Computed values

crystal, space group, system, method, result
Ni₃Pt₄ (112̄0) surface, "R3, rhombohedral", "Ni termination above Pt, Ni and Pt", DFT (r2SCAN), E_vac − EF 4.7 eV
KPdPu2Se4, Cmcm, -, r²SCAN+rVV10, site-resolved magnetic moment (Pd) -0.22 μB; site-resolved magnetic moment (Pu) 4.71 μB
C26H30Cu2N4O10, P-1, -, r²SCAN+rVV10, single-crystal elastic constant C44 9.4 GPa; single-crystal elastic constant C55 6.8 GPa; single-crystal elastic constant C66 16.7 GPa; single-crystal elastic constant C14 4.4 GPa; single-crystal elastic constant C15 -8.0 GPa; single-crystal elastic constant C16 -13.8 GPa
UHSeS, R3m, -, r²SCAN+rVV10, energy above hull (E_hull) 169 meV atom⁻¹; cohesive energy of the solid 4.65 eV per atom; D_calc 7.39 g cm⁻³; formation enthalpy with spin-orbit coupling -1.155 eV per atom
CsCaI₂Cl, "P4/mmm, tetragonal", -, r²SCAN + SOC, spin-orbit-induced spin splitting in the valence band 0.00 meV; coefficient α of the SOC-induced valence-band spin splitting 0.00 eV Å; conduction-band spin splitting 0.00 meV; spin-splitting coefficient α for conduction electrons 0.00 eV Å
CaFeV(P₂O₇)₂, "P1, triclinic", -, hybrid DFT (HSE06), max abs(m) in Fe atomic spheres 4.07 μB; max abs(m) in V atomic spheres 1.54 μB
LiCo₂O₄, "C2/c, monoclinic", -, r²SCAN+U, logarithmic volume derivative of the magnetic moment 0.94; bulk modulus B 162 GPa
PtMg3, Pm-3m, -, EAM (force field), bulk modulus K 60 GPa